r2SCAN predicts that VCrB3 in Cmcm has a shear modulus of 225 GPa, a Young's modulus of 523 GPa, a Poisson ratio of 0.16, a density of 5.48 g/cm³, a hydrostatic bulk modulus of 257 GPa and a universal anisotropy index of 0.11.